DFT results

| Formula | Symmetry | Method | Remark | Largest atomic magnetic moment [μ_B] | Magnetisation μ_0M [T] | abs((N_↑ − N_↓)/(N_↑ + N_↓)) at E_F [%] | Energy by which FM order is favored over the best competing order [meV per magnetic atom] |
|---|---|---|---|---|---|---|---|
| Ca2Ti4O7 | I4/mmm | r2SCAN meta-GGA | the magnetic order is undecided | 0.23 | 0.07 | 28 | 0.0 |